DFT results

Formula & Space group & Functional & Result \\
\hline
Na$_{3}$LiTh$_{2}$S$_{6}$ & C2/m, No. 12 & r²SCAN shifted to the HSE06 gap & n(589 nm, E ⊥ ab) 2.22; refractive index n along [010] at λ = 589 nm 2.34; index of refraction along a at a wavelength of 589 nm 2.35 \\
sodium bismuth sulfide & R$\bar{3}$m, No. 166 & r²SCAN shifted to the HSE06 gap & ordinary index n$_{o}$ at 589 nm (E ⊥ c) 3.32; n$_{c}$(589 nm) 3.00 \\
Ba3TmRu2O9 & P63/mmc & r²SCAN shifted to the HSE06 gap & ordinary index n$_{o}$ at 589 nm (E ⊥ c) 2.07; n$_{c}$(589 nm) 2.92 \\
MgCd$_{2}$ZnSe$_{4}$ & I$\bar{4}$, No. 82 & r²SCAN+rVV10 shifted to the HSE06 gap & ordinary index n$_{o}$ at 589 nm (E ⊥ c) 2.59; n$_{c}$(589 nm) 2.57 \\
C$_{18}$H$_{15}$Cl$_{3}$PSb & P$\bar{1}$, No. 2 & r²SCAN+rVV10 shifted to the HSE06 gap & refractive index at 589 nm in a direction 24° from the a axis 1.94; RI at 589 nm (16° from the c axis) 2.01; refractive index at 589 nm for light polarized at 32° to b 2.03 \\
Cs$_{2}$DyErSe$_{4}$ & P$\bar{3}$m1, No. 164 & r²SCAN+rVV10 shifted to the HSE06 gap & ordinary index n$_{o}$ at 589 nm (E ⊥ c) 2.45; n$_{c}$(589 nm) 2.36 \\
PbAc$_{3}$Ga$_{5}$O$_{14}$ & P321, No. 150 & r²SCAN shifted to the HSE06 gap & ordinary index n$_{o}$ at 589 nm (E ⊥ c) 1.94; n$_{c}$(589 nm) 1.96 \\
NaLiAc$_{2}$Te$_{4}$ & P2/m, No. 10 & r²SCAN+rVV10 shifted to the HSE06 gap & index of refraction for 589 nm light polarized perpendicular to the bc-plane 2.76; refractive index n along [010] at λ = 589 nm 2.85; n$_{c}$(589 nm) 2.85 \\
Rb$_{2}$Te$_{5}$ & C2/m, No. 12 & r²SCAN+rVV10 shifted to the HSE06 gap & refractive index n for 589 nm light polarised nearly normal to the b–c plane 2.19; refractive index n along [010] at λ = 589 nm 4.75; RI at 589 nm (10° from the c axis) 4.95 \\
CsCdUBr$_{6}$ & P312, No. 149 & r²SCAN+U shifted to the HSE06 gap & ordinary index n$_{o}$ at 589 nm (E ⊥ c) 1.85; n$_{c}$(589 nm) 1.78 \\
Ni$_{2}$HTeO$_{6}$ & P1, No. 1 & r²SCAN+U shifted to the HSE06 gap & index of refraction at 589 nm for light polarized almost perpendicular to the ac-plane 2.13; RI at 589 nm (15° from the c axis) 2.54; refractive index at 589 nm in a direction 12° from the a axis 3.38 \\
MgP2 & Cmce & r²SCAN shifted to the HSE06 gap & index of refraction along a at a wavelength of 589 nm 3.80; refractive index n along [010] at λ = 589 nm 3.75; n$_{c}$(589 nm) 3.60 \\